First-principles data

* MgPo₆Te₂ in No. 129: r²SCAN unit cell volume 672.3 Å³, number of atoms in the cell 18